Computed values

zinc-blende InSb [F-43m] was studied in LDA, where its cell volume (8 atoms) equals 265.2 Å³ and its volume per atom equals 33.16 Å³.
monoclinic K4CuAgSbBi [Cm] was studied in N12, where its conventional cell volume (16 atoms) equals 548.4 Å³.
Within r²SCAN, SrGe3Si4 [P-3m1] is found to have a conventional cell volume of 362.2 Å³ and a number of atoms in the cell of 16.
cubic ordered CsCl0.25Br0.75 [Pm-3m] was studied in vdW-DF2, where its cell volume equals 392.6 Å³ and its number of atoms in the cell equals 8.
Within SevenNet-0 (machine-learned potential), monoclinic RuPdGe2 [P21] is found to have a cell volume V of 121.9 Å³, a number of atoms in the cell of 8 and a volume per atom of 15.24 Å³.
monoclinic PbSnTe2 [C2/m] was studied in PET-OMAD-S (machine-learned potential), where its unit cell volume equals 257.6 Å³ and its number of atoms in the cell equals 8.
Within PET-OMAD-S+D3(BJ) (machine-learned potential), tetragonal HgBr2 [P42/nmc] is found to have a unit cell volume (6 atoms) of 182.0 Å³.
chalcopyrite CuBS2 was studied in r²SCAN, where its unit-cell volume (16 atoms) equals 224.8 Å³.
Li2CdSiSe4 [Pmn21] was studied in r²SCAN, where its cell volume V equals 385.0 Å³ and its number of formula units Z equals 2.
Within PBE+U, orthorhombic Gd3Ru2IrGa8 [Immm] is found to have a cell volume V (Z = 2) of 523.0 Å³ and a volume per atom of 18.68 Å³.
Within HSE, CsCl-type BaSe is found to have a unit cell volume of 62.41 Å³, a number of formula units Z of 1 and a volume per atom of 31.21 Å³.
Within r²SCAN, tetragonal SrPt2Zn9 [I41/amd] is found to have a volume of the conventional unit cell of 780.0 Å³, a number of formula units Z of 4 and a volume per atom of 16.25 Å³.